Simulation summary

Formula	Symmetry	Theory	Result
CaCd2PdPt intermetallic	Cmcm	PET-MAD-S 1.6 (machine-learned potential)	volume of the conventional unit cell (Z = 4) 429.4 Å³; volume per atom 21.47 Å³
calcium mercury nitride (Ca2HgN)	P63/mmc	DFT (r2SCAN)	volume of the conventional unit cell 177.1 Å³; number of formula units Z 2
palladium nickel indium antimonide (PdNi2InSb)	P3m1	vdW-DF-cx	volume of the conventional unit cell (Z = 1) 82.09 Å³
Ti4In intermetallic	Immm	DFT (r2SCAN)	volume of the conventional unit cell 180.7 Å³; number of formula units Z 2
zirconium lead telluride (ZrPbTe)	P4/nmm	MS0	volume of the conventional unit cell (6 atoms) 152.0 Å³
strontium zirconium hafnium oxide (Sr2ZrHfO6)	Fm-3m	DFT (PBE)	volume of the conventional unit cell (40 atoms) 574.6 Å³
Sr2Pd3 intermetallic	Immm	DFT (r2SCAN)	volume of the conventional unit cell (10 atoms) 233.5 Å³
lutetium magnesium titanium hydride (LuMgTiH7)	C2/m	r2SCAN+rVV10	volume of the conventional unit cell (Z = 8) 696.8 Å³
2H-CuAlO2	P63/mmc	PET-OMAD-S (machine-learned potential)	volume of the conventional unit cell (Z = 2) 79.37 Å³; volume per atom 9.921 Å³
Hg3CdS2Te2	P4/mmm	MACE-MPA-0 (machine-learned potential)	volume of the conventional unit cell 207.1 Å³; number of formula units Z 1
SrCuP	P-6m2	DFT (PBEsol)	volume of the conventional unit cell (Z = 1) 60.42 Å³; volume per atom 20.14 Å³
rubidium iodide (RbI)	Cmcm	r2SCAN+rVV10	volume of the conventional unit cell 357.0 Å³; number of atoms in the cell 8
Ti2Sn intermetallic	P63/mmc	HSE12	volume of the conventional unit cell 106.9 Å³; number of formula units Z 2; volume per atom 17.81 Å³
CeIn4Al3(BO3)8	R-3	hybrid DFT (HSE06)	volume of the conventional unit cell (hexagonal axes, 120 atoms) 1178 Å³
sodium lithium terbium selenide (NaLiTb2Se4)	Imma	DFT (r2SCAN)	volume of the conventional unit cell 787.5 Å³; number of formula units Z 4
TiTa intermetallic	Cmmm	DFT (PBE)	volume of the conventional unit cell 70.66 Å³; number of atoms in the cell 4; volume per atom 17.67 Å³
iron cobalt silicide (FeCoSi)	P-3m1	DFT (r2SCAN)	volume of the conventional unit cell (6 atoms) 64.08 Å³
Ba15CaZr4Ti12O48	R3m	hybrid DFT (HSE06)	volume of the conventional unit cell (hexagonal axes) 3197 Å³; number of formula units Z 3
BaTb2O4	Pnma	r2SCAN+rVV10	volume of the conventional unit cell (Z = 4) 437.1 Å³
Ta8Hg intermetallic	I4/mmm	DFT-LDA	volume of the conventional unit cell 315.7 Å³; number of atoms in the cell 18
CuCdC2O6	R-3	MACE-MPA-0 (machine-learned potential)	volume of the conventional unit cell (hexagonal axes) 324.5 Å³; number of atoms in the cell 30
KSrNb2O6	P4/mmm	DFT (r2SCAN)	volume of the conventional unit cell 129.5 Å³; number of atoms in the cell 10
Ta4RhNi intermetallic	I422	HSE12s	volume of the conventional unit cell 193.3 Å³; number of formula units Z 2; volume per atom 16.11 Å³
LaIr3 intermetallic	R-3m	HSE06+D3	volume of the conventional unit cell (hexagonal axes, Z = 9) 634.0 Å³